{"formula": "a-Co₀.₅₆Hf₀.₁Ni₀.₀₆B₀.₂₈", "xc": "r2SCAN meta-GGA", "remark": "a learned potential made the glass", "ρ [g/cm³]": 9.38}
{"formula": "chalcopyrite CdSiSb₂", "xc": "r²SCAN+rVV10", "rms vibrational amplitude of cadmium along a single axis at T = 0 K [Å]": 0.047, "rms vibrational amplitude of silicon along a single axis at T = 0 K [Å]": 0.052, "rms vibrational amplitude of antimony along a single axis at T = 0 K [Å]": 0.041}
{"formula": "KBaAs", "sg": "P6₃/mmc, #194", "xc": "r²SCAN+rVV10", "basal-plane hole effective mass [m0]": 0.56, "c-axis hole effective mass [m0]": 0.13}
{"formula": "graţianite (Bi₂MnS₄)", "xc": "r2SCAN meta-GGA", "total magnetic moment per atom [μB/atom]": 0.0}